Compound & Space group & Case & Method & Formation energy with the Fermi level at midgap [eV] \\
\hline
rhombohedral HgGa$_4$P$_4$Se & R3m, no. 160 & P-site O (O$_\text{P}$), Wyckoff site 3a, (x, y, z) = (0, 0, 0.05), atomic chemical potentials minimizing the defect formation energy & r2SCAN with HSE06 band edges & 2.45 \\